First-principles data

## GeGa₄Se₇ in P-3m1, #164
r2SCAN+rVV10 results
cell volume: 261.7 Å³
number of formula units Z: 1
volume per atom: 21.81 Å³

## HfNBr in Pmmn
rVV10 results
cell volume (6 atoms): 128.7 Å³

## Ca₂MgPd₄As₃ in P-4m2, #115
r²SCAN results
cell volume (Z = 1): 189.9 Å³

## LiAlGe in P4/nmm, #129
r²SCAN results
cell volume (Z = 2): 109.4 Å³

## NpF4 in C2/m
r²SCAN results
cell volume: 306.8 Å³
number of atoms in the cell: 20

## Ba2B5O9Cl in C2
r²SCAN results
cell volume: 439.3 Å³
number of atoms in the cell: 34

## cadmium(II) fluoride in P4₂/mnm, #136
r2SCAN+SOC results
cell volume: 91.53 Å³
number of formula units Z: 2
volume per atom: 15.26 Å³

## Mg2PdAg in P4/mmm
r²SCAN results
cell volume: 67.52 Å³
number of formula units Z: 1

## InBPSb in P3m1, #156
GGA-PBE results
cell volume: 89.06 Å³
number of formula units Z: 1
volume per atom: 22.26 Å³

## Co₂AgCu₂ in C2/m, #12
GGA-PBEsol results
cell volume (Z = 2): 121.8 Å³

## RbAu₄In₂ in I4/mcm, #140
r2SCAN+rVV10 results
cell volume (Z = 4): 647.6 Å³

## K2SiAsP in Ima2
GGA-PBEsol results
cell volume (20 atoms): 557.6 Å³
volume per atom: 27.88 Å³

## Cu2FeSnS4 in I-42m
r²SCAN results
remark: not the ground state
cell volume: 315.3 Å³
number of formula units Z: 2

## Pb₂RuBiO₆ in Fm-3m, #225
MACE-MPA-0 (machine-learned potential) results
cell volume: 609.9 Å³
number of atoms in the cell: 40

## Sc₈Zr₂MgZn in I4/mmm, #139
r²SCAN results
cell volume: 557.2 Å³
number of formula units Z: 2
volume per atom: 23.22 Å³

## Ni3In in P63/mmc
HISS results
remark: doubtful
cell volume: 110.7 Å³
number of atoms in the cell: 8

## aluminum orthophosphate in I-43m, #217
r²SCAN results
cell volume (Z = 8): 1003 Å³

## InAl₂As₂Sb in Cm, #8
MACE-MPA-0 (machine-learned potential) results
cell volume: 652.8 Å³
number of atoms in the cell: 24

## Ca3TiO5 in R-3m
r²SCAN results
cell volume (hexagonal axes, Z = 24): 2944 Å³

## NaCaHoH₆ in P-6, #174
r²SCAN results
cell volume (Z = 1): 100.2 Å³

## Mg4HgZnTe6 in P3m1
r²SCAN results
remark: doubtful: two programs disagree under PBEsol
cell volume: 398.7 Å³
number of atoms in the cell: 12

## In₂B₃NSb₄ in R3m, #160
SOGGA results
cell volume (hexagonal axes): 582.6 Å³
number of formula units Z: 3

## rubidium copper trichloride in I4/mmm, #139
GGA-PBEsol results
cell volume (20 atoms): 464.9 Å³

## Y₈AsP₃Sb₄ in I4/mmm, #139
GGA-PBEsol results
cell volume: 820.2 Å³
number of formula units Z: 2

## NbTiPd₂Cu₂Al₂ in P-4m2, #115
PET-MAD-S 1.6 (machine-learned potential) results
cell volume: 116.0 Å³
number of atoms in the cell: 8

## Ba₂TlPb in P2₁/m, #11
r²SCAN results
cell volume (Z = 2): 334.8 Å³
volume per atom: 41.85 Å³

## TaNbO5 in I4mm
PET-MAD-S 1.6 (machine-learned potential) results
cell volume: 262.6 Å³
number of atoms in the cell: 14

## antimony(III) sulfide in R-3m, #166
PBE+D3(BJ) results
cell volume (hexagonal axes): 354.1 Å³
number of formula units Z: 3

## NiAs-type manganese(II) selenide in P6₃/mmc, #194
DFT-LDA results
cell volume (Z = 2): 69.19 Å³

## Cd5HgS6 in P3m1
GGA-PBEsol results
cell volume (12 atoms): 299.2 Å³

## ScInN₂ in P4/mmm, #123
r²SCAN results
cell volume: 48.19 Å³
number of formula units Z: 1

## TaNbC in P3m1, #156
GGA-PBE results
cell volume: 42.24 Å³
number of atoms in the cell: 3